Simulation summary

## Sr2PtO4 [Cmmm]
DFT (PBEsol) results
unit cell volume (14 atoms): 232.9 Å³

## Sc2BAlN4 [#160]
DFT (PBE) results
unit cell volume (hexagonal axes): 222.3 Å³
number of atoms in the cell: 24

## MoCdNaF6 [#150]
r2SCAN+U results
unit cell volume (Z = 3): 386.9 Å³

## Al6PAs2Sb3 [#156]
DFT (PBEsol) results
unit cell volume (12 atoms): 306.6 Å³